Computed values

HgCdS2 (space group Pna21) | perturbation theory (r2SCAN) | ε$_∞$ (AMSET input) 7.0
CaSn$_4$Te$_5$ (space group R$\bar{3}$m, No. 166), temperature: 900, bands: hse06, carriers: electrons, doping: 19 | perturbation theory (r2SCAN) | ε$_∞$ (AMSET input) 24.5